DFT results

With r2SCAN+rVV10, we obtain for Ag3 K2 Rb1 Sb2 (space group #166) a unit cell volume (hexagonal axes) of 738.2 Å³, a number of atoms in the cell of 24 and a volume per atom of 30.76 Å³.
With PBEsol, we obtain for ZnCd3Te4 (space group P1) a unit cell volume of 614.9 Å³ and a number of atoms in the cell of 16.
Calculations on Br2 I2 Se8 (space group #1) with optB86b-vdW yield a unit cell volume of 346.4 Å³ and a number of formula units Z of 1.
With PET-OMAD-S (machine-learned potential), we obtain for ordered Cd<sub>0.8</sub>Zn<sub>0.2</sub>S<sub>0.2</sub>Te<sub>0.8</sub> (space group #160) a unit cell volume (hexagonal axes, 30 atoms) of 929.0 Å³.
With PBE, we obtain for InGaAlP3 (space group Cm) a unit cell volume of 270.1 Å³, a number of formula units Z of 2 and a volume per atom of 22.50 Å³.
With LDA, we obtain for As1 Pt2 (space group #139) a unit cell volume (Z = 2) of 100.4 Å³.
With MACE-MPA-0 (machine-learned potential), we obtain for Mg2 O8 P2 Sr1 (space group #147) a unit cell volume (Z = 1) of 192.1 Å³ and a volume per atom of 14.78 Å³.
Calculations on D022 TiAl<sub>3</sub> with r2SCAN0 yield a unit cell volume of 123.7 Å³, a number of formula units Z of 2 and a volume per atom of 15.46 Å³.